| Formula | Symmetry | Case | Functional | Remark | Result |
|---|---|---|---|---|---|
| rhombohedral ordered Cs0.625Rb0.375F | No. 166 | - | r2SCAN | - | formation energy per atom -2.85 eV per atom |
| monoclinic YbCs2F5 | No. 12 | - | r2SCAN | - | electron DOS effective mass 18 mₑ; effective density of states for electrons at T = 300 K 1.9e+21 per cm³; energy of the next same-spin conduction band above the lowest conduction band 0.00 eV; opposite-spin CB edge relative to the overall CB minimum 4.46 eV; m_h* (DOS) 24 mₑ; 300 K effective density of valence-band states N_V 2.9e+21 per cm³ |
| tetragonal AgCu2Sc2 | No. 127 | - | r2SCAN | - | reflectivity at 450 nm 51 %; reflectivity at 550 nm 41 %; reflectivity at 633 nm 57 %; reflectivity at 650 nm 60 % |
| monoclinic TiCu2Te3 | No. 12 | hole-type charge carriers | r2SCAN + spin-orbit coupling | The undoped crystal's own electrons and holes change the coefficient by 10 μV/K or more up to 10²⁰ per cm³ at 300 K, up to 10²⁰ at 600 K and up to 10²⁰ at 900 K, and the second set's often at heavier doping and lower temperature too. Those values hang on the overlap, and on giving electrons and holes the same relaxation time. r2SCAN can close a real gap | 300 K Seebeck coefficient when doped to 1e+18 carriers per cubic centimeter 25 uV/K; 300 K Seebeck coefficient when doped to 1e+19 carriers per cubic centimeter 44 uV/K; 300 K Seebeck coefficient when doped to 1e+20 carriers per cubic centimeter 94 uV/K; 300 K Seebeck coefficient when doped to 1e+21 carriers per cubic centimeter 35 uV/K |
| CsInNpCl6 | P312 | - | r2SCAN+U | - | ΔE_hull 131 meV/atom; volumetric mass density 3.20 g/cm^3 |
| monoclinic AgCuPt6Fe2 | No. 8 | - | r2SCAN | - | volume per atom 14.7 Å³ per atom |
| trigonal TaNbCSn | No. 164 | at the lattice parameters of VNbCSn | PBEsol | - | ab-plane electron-phonon resistivity at 300 K 10.03 uOhm cm; c-axis ρ_e-ph at 300 K 21.91 uOhm cm; dimensionless electron–phonon coupling λ_el-ph 0.372; 300 K electron mean free path 9.372 nm |
| cubic ordered Ga0.875Al0.125P | No. 216 | - | HSE06 | - | computed bandgap 2.26 eV |
| BaYLiSe3 | Cmcm | - | GW (G0W0 from r2SCAN) | - | computed bandgap 2.78 eV |
| L12 Cu3Pt | - | vanadium substituting for Pt, substituted fraction x = 1/8 | LDA | doubtful | net spin magnetic moment per cell 2.727 μB |
| orthorhombic SnIn3Ca2 | No. 25 | - | r2SCAN | - | elastic modulus c11 48.1 GPa; elastic modulus c12 31.7 GPa; elastic modulus c13 30.9 GPa; elastic modulus c22 58.0 GPa; elastic modulus c23 45.4 GPa; elastic modulus c33 62.1 GPa |
| monoclinic FeCuKCl5 | No. 15 | - | r2SCAN+U+rVV10 | - | electron effective mass m* 3.10 mₑ |
| hexagonal W2Fe4MgBa5KRbO19 | No. 186 | - | r2SCAN | - | shear elastic modulus 44 GPa; modulus of elasticity in tension 114 GPa |
| TlCaZnBr5 | C2/c | - | r2SCAN+rVV10 | - | ΔE_hull 34 meV/atom; cohesive energy 3.17 eV per atom; volumetric mass density 4.49 g/cm^3; formation energy with SOC -1.435 eV per atom |
| B2 CoHf | - | - | r2SCAN | - | maximum atomic magnetic moment μ_max 1.44 μB; magnetisation μ_0M 0.35 T; absolute DOS spin polarization at E_F 63 %; lowest energy among non-FM spin configurations, referenced to FM 34.1 meV per magnetic atom |
| rhombohedral CdGe3Br8 | No. 166 | - | r2SCAN+rVV10 | - | formation energy per atom -0.67 eV per atom |
| rhombohedral MoTiMgO6 | No. 146 | - | r2SCANh | without LO-TO splitting | top zone-centre optical mode 938 cm^-1 |
| rhombohedral Mo4Ti | No. 166 | - | r2SCAN | - | average volume of titanium atoms by Bader partitioning 9.9 Å3; average volume of molybdenum atoms by Bader partitioning 17.0 Å3 |
| rhombohedral Hg2Pb5Se2Te5 | No. 160 | - | PBEsol | - | volume per atom 30.1 Å³ per atom |
| YScHf | Cmcm | - | r2SCAN | - | reflection dip wavelength λ_dip 700 nm; R_min at the reflectivity dip 53 % |
| orthorhombic CuGeON | No. 26 | - | r2SCAN | - | α_e 0.788; polaron binding energy for electrons 49 meV; polaronic electron mass 0.61 mₑ; Frohlich coupling strength for holes 1.30; binding energy of the hole polaron 84 meV; effective mass of the hole polaron 1.6 mₑ |
| orthorhombic ordered Hf1.5Ti1.5Al | No. 47 | - | r2SCAN | - | incompressibility 104 GPa |
| orthorhombic Pt3Ba2 | No. 64 | - | r2SCAN | - | ρλ along the worst axis 79.0 ×10⁻¹⁶ Ω m² |
| trigonal BaBPO5 (barium borophosphate) | No. 152 | (10-10) facet, a half-occupied layer of O termination above a half-occupied layer of O and BaP | r2SCAN | - | vertical relaxation of surface oxygen (negative towards the centre of the slab) -0.14 Å |